1. CuAu-type NbIr, +2% axial strain in the [001] direction: MN12-L density of states within about 0.2 eV of the Fermi energy 0.826 states/eV per atom, mean magnitude of the group velocity on the Fermi surface 6.378 10⁵ m/s
2. tetragonal AgCuIn2Te4 [No. 121], biaxial ε∥ = +2%, (001) plane: DFT (PBEsol) strain energy per atom 3.607 meV per atom, average in-plane normal stress (+ tensile, − compressive) 0.914 GPa
3. CuGaTeSe [No. 122], configurationally random alloy: r²SCAN+rVV10 ΔE_mix 19.2 meV per atom, regular-solution coefficient of the mixing energy 0.154 eV per shared site, ρ 5.85 g/cm3, (V − V_Vegard)/V_Vegard 0.1 %
4. orthorhombic Lu2TiO5 [No. 62], temperature: 600 K: r2SCAN meta-GGA wavenumber below which modes carry 50% of the heat in a polycrystal with 100 nm grains 63 cm⁻¹, wavenumber below which modes carry 90% of the heat in a polycrystal with 100 nm grains 354 cm⁻¹
5. orthorhombic CaZnSnO4 [No. 74]: r2SCAN meta-GGA per-atom electron population of the occupied O(2p) states 5.2, occupied O 2p band centre relative to the VBM -2.47 eV
6. orthorhombic InAsSe [No. 62]: Boltzmann equation in r²SCAN+rVV10 coherence fraction κC/(κP + κC) at 300 K from r2SCAN BTE calculations 1.00 %, ratio of maximum to minimum directional lattice thermal conductivity at 300 K from the Boltzmann transport equation with the r2SCAN functional 11.78, lowest principal lattice thermal conductivity at 300 K from the phonon Boltzmann equation with r2SCAN force constants 0.93 W m⁻¹ K⁻¹, mean relative phonon linewidth at 300 K (BTE, r2SCAN) 1.40 %, direction-averaged lattice thermal conductivity κL at 300 K from dispersion-corrected r2SCAN 5.3 W m⁻¹ K⁻¹
7. monoclinic V2O5 [No. 9], Nb substituting for vanadium, position 4a, x/a = 0.2, y/b = 0.27, z/c = 0.71: r²SCAN with HSE06 band edges unpaired electron number in the q = +3 state 1, unpaired electron number in the q = +2 state 0.00, unpaired electron number in the q = 0 state 0.00
8. BaMg5Si3 [Cmcm], electrons: r²SCAN + SOC (remark: The undoped crystal's own electrons and holes change the coefficient by 10 μV/K or more up to 10¹⁹ per cm³ at 300 K, up to 10²⁰ at 600 K and up to 10²⁰ at 900 K, and the second set's often at heavier doping and lower temperature too. Those values, of which some even have their sign reversed, hang on the overlap, and on giving electrons and holes the same relaxation time. r2SCAN can close a real gap. HSE06 gives these bands a gap of 0.07 eV) S (600 K, doping 1e+18 cm⁻³) -4 uV/K, S (600 K, doping 1e+19 cm⁻³) -18 uV/K, S (600 K, doping 1e+20 cm⁻³) -109 uV/K, S (600 K, doping 1e+21 cm⁻³) -55 uV/K
9. In3SnBr5 [P212121]: r²SCAN+rVV10 ΔHf -0.76 eV/atom
10. InAl3P2As2 [Pmm2]: LAK (remark: doubtful: it includes the strain energy of another functional's geometry) ΔHf -0.59 eV/atom
11. rhombohedral As2Te2S [No. 166], electron carriers: r²SCAN + SOC (remark: The undoped crystal's own electrons and holes change the coefficient by 10 μV/K or more up to 10¹⁸ per cm³ at 600 K and up to 10¹⁹ at 900 K, and the second set's often at heavier doping and lower temperature too. Those values hang on the gap, and on giving electrons and holes the same relaxation time. r2SCAN usually makes a gap too narrow. HSE06 gives these bands a gap of 0.81 eV) S (600 K, doping 1e+18 cm⁻³) -444 uV/K, S (600 K, doping 1e+19 cm⁻³) -281 uV/K, S (600 K, doping 1e+20 cm⁻³) -159 uV/K, S (600 K, doping 1e+21 cm⁻³) -91 uV/K
12. a-Ga0.9Nb0.1O1.6/GaN: r²SCAN with hybrid band edges (remark: a learned potential made the glass) band offset VBM(GaN) − VBM(Ga0.9Nb0.1O1.6) 1.406 eV
13. monoclinic YAlSe3 [No. 6]: r²SCAN+rVV10 single-crystal elastic constant C46 -3.0 GPa
14. a-Ge0.9Al0.1O1.95/GaN: r²SCAN with hybrid band edges (remark: a learned potential made the glass) band offset VBM(GaN) − VBM(Ge0.9Al0.1O1.95) 2.392 eV
15. CsCl-type PuRu: r2SCAN meta-GGA ratio of absorption cross-section to particle volume for a small sphere suspended in water at wavelengths of 400 to 700 nm 12 μm²/μm³, ratio of absorption cross-section to particle volume for a small sphere suspended in water at wavelengths of 700 to 1350 nm 3.3 μm²/μm³
16. tetragonal Hg2GeSiP4 [No. 82]: r²SCAN + SOC (remark: The undoped crystal's own electrons and holes change the coefficient by 10 μV/K or more up to 10¹⁸ per cm³ at 900 K, and the second set's often at heavier doping and lower temperature too. Those values hang on the gap, and on giving electrons and holes the same relaxation time. r2SCAN usually makes a gap too narrow. HSE06 gives these bands a gap of 1.43 eV) equilibrium electron-hole pair density of the undoped crystal at 600 K 1.1e+15 per cm³, equilibrium electron-hole pair density of the undoped crystal at 900 K 7.8e+16 per cm³